Computed values

Compound	Space group	System	Theory	Result
eldfellite-type NaO$_8$S$_2$V	-	evaluated at temperature T = 300 K	r²SCAN+U	C$_V$/V 2.20 MJ/(m³ K)
Cu$_3$GeO$_{10}$P$_2$	P2$_1$/m	evaluated at temperature T = 600 K	r2SCAN	C$_V$/V 3.24 MJ/(m³ K)
thenardite (Na$_2$O$_4$S)	Fddd	evaluated at temperature T = 300 K	r2SCAN	C$_V$/V 2.34 MJ/(m³ K); cubic anharmonic force as a percentage of the harmonic force at classical thermal displacements 14